We ran PET-OMat-S (machine-learned potential) on HgZnSTe (R3m) and found that its volume of the unit cell (hexagonal axes) is 338.1 Å³ and its number of formula units Z is 3.